DFT results

Al2C3Zr5 (R-3m) / vdW-DF-C09 / unit cell volume (hexagonal axes, Z = 3) 489.4 Å³